Calculated properties

| crystal | space group | functional | remark | total spin moment [μB/formula unit] |
|---|---|---|---|---|
| MnFe2Al | #225 | r2SCAN | not the ground state | 7.63 |
| MnFe3Co3Pt | #25 | r2SCAN | another spin order may be lower | 18.07 |